Formula & Space group & Method & Result \\
\hline
BaGa₂InSn & Imm2, No. 44 & r2SCAN meta-GGA & unscreened plasma energy of free electrons 4.49 eV; least unscreened plasma energy over polarisations 1.91 eV; lowest plasmon 11.39 eV; sunlight absorbed by an opaque piece 38 %; daylight through a 10 nm film 15 %; width of hyperbolic range 0.00 eV \\
scandium monosulfide (ScS) & P6₃/mmc, No. 194 & r2SCAN meta-GGA & unscreened plasma energy of free electrons 3.95 eV; least unscreened plasma energy over polarisations 3.49 eV; lowest plasmon 2.89 eV; width of clear window above plasmon 0.00 eV; plasmonic quality −ε1/ε2 at 633 nm 0.70; sunlight absorbed by an opaque piece 48 % \\
Ge₃Rh₄TaY₂ & P-4m2, No. 115 & r2SCAN meta-GGA & unscreened plasma energy of free electrons 2.42 eV; least unscreened plasma energy over polarisations 1.39 eV; lowest plasmon 16.67 eV; sunlight absorbed by an opaque piece 48 %; daylight through a 10 nm film 28 %; width of hyperbolic range 0.00 eV \\
Ga₂Ir₃W & P4/mmm, No. 123 & r2SCAN meta-GGA & unscreened plasma energy of free electrons 5.77 eV; least unscreened plasma energy over polarisations 5.48 eV; plasmonic quality −ε1/ε2 at 633 nm 0.12; sunlight absorbed by an opaque piece 40 %; daylight through a 10 nm film 23 %; width of hyperbolic range 0.00 eV \\
Mo₂TiV & F-43m, No. 216 & r2SCAN meta-GGA & unscreened plasma energy of free electrons 4.47 eV; lowest plasmon 10.66 eV; sunlight absorbed by an opaque piece 36 %; daylight through a 10 nm film 16 %; mean interband ε2 from 800 to 2500 nm 58 \\
C₃N₂V₈ & C2/m, No. 12 & r2SCAN meta-GGA & unscreened plasma energy of free electrons 3.11 eV; least unscreened plasma energy over polarisations 2.65 eV; lowest plasmon 14.13 eV; sunlight absorbed by an opaque piece 41 %; daylight through a 10 nm film 17 %; width of hyperbolic range 0.00 eV \\
SiTa₃ & Pnma, No. 62 & r2SCAN meta-GGA & unscreened plasma energy of free electrons 2.39 eV; least unscreened plasma energy over polarisations 1.92 eV; lowest plasmon 21.04 eV; sunlight absorbed by an opaque piece 42 %; daylight through a 10 nm film 18 %; width of hyperbolic range 0.00 eV \\
Hf₂SZr & Cmcm, No. 63 & r2SCAN meta-GGA & unscreened plasma energy of free electrons 2.97 eV; least unscreened plasma energy over polarisations 2.56 eV; lowest plasmon 19.24 eV; plasmonic quality −ε1/ε2 at 633 nm 0.04; sunlight absorbed by an opaque piece 42 %; daylight through a 10 nm film 21 % \\
Cu₃Y₂Zn₄ & Fmmm, No. 69 & r2SCAN meta-GGA & unscreened plasma energy of free electrons 4.27 eV; least unscreened plasma energy over polarisations 3.65 eV; lowest plasmon 12.56 eV; plasmonic quality −ε1/ε2 at 633 nm 0.59; sunlight absorbed by an opaque piece 31 %; daylight through a 10 nm film 20 % \\
Ag₅Au₆Mg & Cmmm, No. 65 & r2SCAN meta-GGA & unscreened plasma energy of free electrons 7.94 eV; least unscreened plasma energy over polarisations 7.53 eV; plasmonic quality −ε1/ε2 at 633 nm 3.9; sunlight absorbed by an opaque piece 17 %; daylight through a 10 nm film 52 %; width of hyperbolic range 0.00 eV \\
WMnRh2 & P4/mmm & r2SCAN meta-GGA & unscreened plasma energy of free electrons 5.21 eV; least unscreened plasma energy over polarisations 4.85 eV; lowest plasmon 10.09 eV; sunlight absorbed by an opaque piece 37 %; daylight through a 10 nm film 10 %; width of hyperbolic range 0.00 eV \\
Cu₃SiSr₂ & Pmm2, No. 25 & r2SCAN meta-GGA & unscreened plasma energy of free electrons 3.65 eV; least unscreened plasma energy over polarisations 2.63 eV; lowest plasmon 11.18 eV; plasmonic quality −ε1/ε2 at 633 nm 0.53; sunlight absorbed by an opaque piece 42 % \\
CuGa₃Ge₂Sc₃ & P-62m, No. 189 & r2SCAN meta-GGA & unscreened plasma energy of free electrons 3.66 eV; least unscreened plasma energy over polarisations 3.30 eV; lowest plasmon 15.29 eV; sunlight absorbed by an opaque piece 43 %; daylight through a 10 nm film 20 %; width of hyperbolic range 0.00 eV \\
Au₃Cu₃Pt₂ & Immm, No. 71 & r2SCAN meta-GGA & unscreened plasma energy of free electrons 6.26 eV; least unscreened plasma energy over polarisations 6.13 eV; plasmonic quality −ε1/ε2 at 633 nm 0.66; sunlight absorbed by an opaque piece 30 %; daylight through a 10 nm film 28 %; width of hyperbolic range 0.00 eV \\
Pd₂Zn₁₃ & C2/m, No. 12 & r2SCAN meta-GGA & unscreened plasma energy of free electrons 5.85 eV; least unscreened plasma energy over polarisations 4.73 eV; lowest plasmon 13.02 eV; plasmonic quality −ε1/ε2 at 633 nm 0.61; sunlight absorbed by an opaque piece 27 %; daylight through a 10 nm film 17 % \\
Sr2PdAg3Zn4 & P-4m2 & r2SCAN meta-GGA & unscreened plasma energy of free electrons 5.39 eV; least unscreened plasma energy over polarisations 4.17 eV; lowest plasmon 9.22 eV; plasmonic quality −ε1/ε2 at 633 nm 1.7; sunlight absorbed by an opaque piece 22 %; daylight through a 10 nm film 40 % \\